Computed values

r²SCAN+rVV10 gives rubidium magnesium trichloride (#194) a net moment per formula unit of 0.00 μB.
revPBE predicts that cubic double perovskite Ba<sub>2</sub>CaOsO<sub>6</sub> has a net moment of 1.96 μB/formula unit.
PBE+U gives RbFeSe<sub>2</sub>O<sub>8</sub> (#150) a total magnetic moment of 5.00 μB per formula unit.
r²SCAN+U+rVV10 gives Cs<sub>3</sub>Mn<sub>2</sub>Cl<sub>7</sub> (#139) a magnetic moment per formula unit of 0.00 μB.
DFT-r2SCAN predicts that CaCu(PO<sub>4</sub>)(OH) (#19) (remark: the magnetic order is undecided) has a magnetic moment per formula unit of 1.00 μB.
DFT-r2SCAN predicts that BaMgGa<sub>3</sub> (#119) has a total magnetic moment of 0.00 μB per formula unit.
DFT-r2SCAN gives Sc<sub>6</sub>CN<sub>2</sub> (#162) a magnetic moment per formula unit of 0.00 μB.
DFT (LDA) predicts that Sc<sub>5</sub>FeSb<sub>3</sub> (#193) has a total spin moment of 0.87 μB per formula unit.
DFT-r2SCAN gives LaRhB (#38) a total spin moment per formula unit of 0.00 μB.
DFT-r2SCAN gives La<sub>3</sub>CuGeO<sub>7</sub> (#173) a magnetic moment of 0.00 μB per formula unit.
DFT-r2SCAN predicts that ScU4N5 (I4/mmm) (remark: the magnetic order is undecided) has a total spin moment per formula unit of 0.00 μB.
r²SCAN+U gives LiCr(CO<sub>3</sub>)<sub>2</sub> (#148) (remark: the magnetic order is undecided) a total magnetic moment of 3.0 μB per formula unit.
DFT-r2SCAN predicts that LiNbIrIn (#216) has a net magnetic moment of 0.00 μB/formula unit.
DFT-r2SCAN gives Mn<sub>2</sub>NbGa (#123) a net moment of 0.00 μB/formula unit.
HISS predicts that NbCo<sub>5</sub> (#65) has a net magnetic moment of 8.88 μB/formula unit.
DFT-PBEsol predicts that Pd<sub>6</sub>Zn<sub>2</sub>SiP (#99) has a total magnetic moment per formula unit of 0.00 μB.
DFT-r2SCAN predicts that CaSb<sub>2</sub>O<sub>4</sub> (#11) has a magnetic moment of 0.00 μB per formula unit.
DFT-r2SCAN predicts that Ca4YScN4 (R3m) has a total magnetization of 0.00 μB per formula unit.
r²SCAN+U gives Sr<sub>2</sub>VO<sub>4</sub> (#139) a magnetic moment of 0.00 μB per formula unit.
r²SCAN+rVV10 gives Co<sub>3</sub>AsP (#11) a magnetic moment of 0.00 μB per formula unit.
revPBE gives KV<sub>4</sub>O<sub>10</sub> (#63) (remark: it relaxed far from the starting structure; in its own antiferromagnetic order) a magnetic moment per formula unit of 0.00 μB.
DFT-r2SCAN predicts that LuHg<sub>2</sub> (#191) has a total magnetic moment of 0.00 μB/formula unit.
DFT-r2SCAN gives LiInCr4S8 (F-43m) a total magnetization of 12.00 μB per formula unit.
DFT-r2SCAN predicts that rock-salt ZrN (Fm-3m) has a magnetic moment of 0.00 μB/formula unit.
DFT-r2SCAN gives NiAs-type nickel monoantimonide a total spin moment of 0.00 μB per formula unit.
DFT-PBEsol predicts that perovskite CaMoO<sub>3</sub> has a total magnetization of 0.00 μB per formula unit.
DFT-r2SCAN gives NbVSnC (#164) (remark: the magnetic order is undecided) a total magnetic moment of 0.00 μB per formula unit.
DFT-r2SCAN predicts that SrZn<sub>2</sub>P<sub>2</sub> (#62) has a total spin moment of 0.00 μB/formula unit.
r²SCAN+D3 gives GdScS<sub>3</sub> (#62) (remark: in its own antiferromagnetic order) a net magnetic moment of 0.00 μB/formula unit.
DFT-HSE06 gives LaIrNbO<sub>6</sub> (#163) (remark: another spin order may be lower) a total magnetic moment per formula unit of 1.00 μB.
DFT-r2SCAN gives TaVNiIr (#47) a total spin moment per formula unit of 0.00 μB.
r²SCAN+rVV10 predicts that ZnSb<sub>2</sub> (#96) has a total magnetic moment of 0.00 μB/formula unit.